Calculated properties

## Tl4PaS4 (space group C2/m)
r2SCAN+rVV10 results
unit cell volume: 505.4 Å³
number of formula units Z: 2

## MgZnS2 (space group P-4m2)
PBE+D3 results
conventional cell volume: 84.59 Å³
number of formula units Z: 1
volume per atom: 21.15 Å³

## CPV$_{2}$ (space group P4/mmm, No. 123)
DFT (PBE) results
conventional cell volume (Z = 1): 46.07 Å³

## Al$_{3}$PtTa$_{2}$ (space group R-3m, No. 166)
r2SCAN+SOC results
unit cell volume (hexagonal axes, 18 atoms): 277.3 Å³

## Ba$_{4}$BrSbTe$_{2}$ (space group I4/mmm, No. 139)
r2SCAN+D3(BJ) results
unit cell volume: 680.0 Å³
number of atoms in the cell: 16

## Ca2HfO4 (space group Pbam)
DFT (PBEsol) results
cell volume V (Z = 2): 181.7 Å³

## ZrNbSi (space group Ima2)
DFT (r2SCAN) results
unit cell volume: 212.5 Å³
number of atoms in the cell: 12

## Hf3Cu4SiGe (space group P-6)
DFT (PBEsol) results
conventional cell volume (9 atoms): 134.3 Å³

## fluorite-type SrCl2 (space group Fm-3m)
DFT (r2SCAN) results
cell volume V: 342.1 Å³
number of formula units Z: 4

## AsGeNi$_{5}$ (space group P4/mmm, No. 123)
DFT (r2SCAN) results
unit cell volume: 83.44 Å³
number of formula units Z: 1

## AlCo$_{2}$ (space group P6$_{3}$/mmc, No. 194)
DFT (PBEsol) results
conventional cell volume (Z = 2): 67.34 Å³

## InN$_{3}$Sc$_{2}$ (space group P-3m1, No. 164)
DFT (PBEsol) results
unit cell volume (Z = 1): 69.68 Å³
volume per atom: 11.61 Å³